Simulation summary

- ordered Hf2In0.5Ga0.5 [No. 65], -1.2% [010] uniaxial strain: DFT-r2SCAN lattice constant a 4.844 Å, lattice constant b 10.58 Å, lattice constant c 4.846 Å, density 12.01 g/cm³, mean distance to the nearest neighbour 2.971 Å, shortest distance from In to its first shell of neighbours 2.971 Å
- Hg7STe6 [I-4m2]: DFT-r2SCAN lattice constant a 4.608 Å, lattice constant c 44.91 Å
- Ti-Ni compound Ti7Ni6 [No. 166], +1.5% isotropic strain within the (0001) plane: DFT-r2SCAN lattice constant a 4.909 Å, lattice constant c 25.55 Å, density 6.420 g/cm³, mean distance to the nearest neighbour 2.513 Å, shortest distance from Ni to its first shell of neighbours 2.409 Å, longest distance from Ni to its first shell of neighbours 2.973 Å
- chalcopyrite silver thioaluminate: LAK lattice constant a 5.850 Å, lattice constant c 10.350 Å [experiment: a = 5.707, c = 10.28 Å (chalcopyrite, 298 K)]
- In4AlP2As3 [Imm2]: DFT-r2SCAN lattice constant a 4.189 Å, lattice constant b 4.200 Å, lattice constant c 29.73 Å
- TiRh3 [Pm-3m]: PBE+D3 lattice constant a 3.807 Å [experiment: a = 3.821 Å (AuCu3 type)]
- 3R-niobium(IV) selenide [No. 160]: r2SCAN+D3(BJ) lattice constant a 3.459 Å, lattice constant c 19.15 Å, density 6.298 g/cm³, mean distance to the nearest neighbour 2.597 Å, shortest distance from Se to its first shell of neighbours 2.595 Å, longest distance from Se to its first shell of neighbours 2.600 Å [experiment: a = 3.45 Å (3R); NbSe2 (hexagonal, high-temperature form): density 6.46 g/cm³]
- InGa7Se7S [P3m1]: r2SCAN+D3(BJ) lattice constant a 3.762 Å, lattice constant c 32.23 Å, density 4.993 g/cm³, mean distance to the nearest neighbour 2.457 Å, shortest distance from In to its first shell of neighbours 2.587 Å, longest distance from In to its first shell of neighbours 2.605 Å
- Y-Cu-Al compound Y2Cu6Al [No. 164]: DFT-r2SCAN lattice constant a 5.427 Å, lattice constant c 5.620 Å
- rubidium calcium magnesium fluoride (Rb2CaMgF6) [No. 225], 3 GPa: DFT-HSE06 lattice constant a 8.408 Å, density 3.903 g/cm³, mean distance to the nearest neighbour 2.207 Å, shortest distance from Mg to its first shell of neighbours 1.985 Å, longest distance from Mg to its first shell of neighbours 1.985 Å, change in volume -4.384 %
- α-cobalt metal [No. 194]: DFT-r2SCAN lattice constant a 2.471 Å, lattice constant c 4.018 Å [experiment: a = 2.507, c = 4.069 Å (hcp, 298 K)]
- In5AlP3Sb3 [No. 38]: DFT-r2SCAN lattice constant a 18.00 Å, lattice constant b 5.640 Å, lattice constant c 5.735 Å, density 6.044 g/cm³, mean distance to the nearest neighbour 2.705 Å, shortest distance from P to its first shell of neighbours 2.562 Å